Calculated properties

Q: What does r²SCAN give for the 119Sn Mössbauer spectrum of SrIrPdGaSn (P4/nmm)?
A: The isomer shift against CaSnO3 or SnO2 (Sn) is 1.60 mm/s, the quadrupole splitting (Sn) is 0.10 mm/s, the field gradient Vzz (Sn) is -1.24 ×10²¹ V/m² and the field gradient's asymmetry (Sn) is 0.00.

Task: estimate the r²SCAN result for 119Sn Mössbauer spectroscopy of tetragonal Ni9Al2Sn (P4/mmm).
Answer: isomer shift against CaSnO3 or SnO2 (Sn) 1.43 mm/s, quadrupole splitting (Sn) -0.23 mm/s, field gradient Vzz (Sn) 2.76 ×10²¹ V/m² and field gradient's asymmetry (Sn) 0.00

Task: estimate the r²SCAN result for the 119Sn Mössbauer spectrum of Cu6Zn6Sn (Immm).
Answer: isomer shift against CaSnO3 or SnO2 (Sn) 2.44 mm/s, quadrupole splitting (Sn) -0.22 mm/s, field gradient Vzz (Sn) 2.66 ×10²¹ V/m² and field gradient's asymmetry (Sn) 0.27

Q: What does r²SCAN give for 119Sn Mössbauer spectroscopy of orthorhombic Sr3Al2SnSi (Imm2)?
A: The isomer shift against CaSnO3 or SnO2 (Sn) is 1.81 mm/s, the quadrupole splitting (Sn) is 0.29 mm/s, the field gradient Vzz (Sn) is -3.40 ×10²¹ V/m² and the field gradient's asymmetry (Sn) is 0.41.

Task: estimate the r²SCAN result for 119Sn Mössbauer spectroscopy of monoclinic La8PdSn2 (C2/m).
Answer: isomer shift against CaSnO3 or SnO2 (Sn) 1.84 mm/s, quadrupole splitting (Sn) -0.53 mm/s, field gradient Vzz (Sn) 6.09 ×10²¹ V/m² and field gradient's asymmetry (Sn) 0.54

Task: estimate the r²SCAN result for 119Sn Mössbauer spectroscopy of tetragonal V5GaSn2 (I4/mcm).
Answer: isomer shift against CaSnO3 or SnO2 (Sn) 1.61 mm/s, quadrupole splitting (Sn) -0.88 mm/s, field gradient Vzz (Sn) 10.6 ×10²¹ V/m² and field gradient's asymmetry (Sn) 0.23